formula	symmetry	system	method	result
ilmenite-type MnNiO3	-	(0001) facet, terminated by Ni over 3 O	r2SCAN+U	magnetic moment within the atomic spheres of the uppermost Ni atoms 1.56 μB; magnetic moment within the atomic spheres of the uppermost Mn atoms 2.56 μB
monoclinic CrFeO6Y2	P21/c, #14	(111) facet, terminated by O over 3 O	r2SCAN+U	magnetic moment within the atomic spheres of the uppermost Cr atoms 2.25 μB; magnetic moment within the atomic spheres of the uppermost Fe atoms 3.75 μB
hexagonal InSc2	P63/mmc, #194	(10-10) facet, terminated by half a plane of Sc over ScIn	DFT-r2SCAN	magnetic moment within the atomic spheres of the uppermost Sc atoms 0.21 μB
tetragonal Ba3Fe2O5Te	P4/mmm, #123	(001) facet, terminated by half a plane of Te over Ba	DFT-r2SCAN	magnetic moment within the atomic spheres of the uppermost Fe atoms 3.59 μB
MnSeO3	P21/c	(010) surface, ending in Se (out of SeO) over half a plane of Mn2O4, O (out of SeO), O, Mn, O, SeO, SeO, O, Mn, O and SeO	r2SCAN+U	magnetic moment within the atomic spheres of the uppermost Mn atoms 4.12 μB
orthorhombic MnS4Y2	Cmc21, #36	(130) facet, terminated by S over Y and S	DFT-r2SCAN	magnetic moment within the atomic spheres of the uppermost Mn atoms 4.31 μB
tetragonal LaMnOSb	P4/nmm, #129	(100) facet, terminated by LaMnOSb over LaMnOSb	DFT-r2SCAN	magnetic moment within the atomic spheres of the uppermost Mn atoms 4.14 μB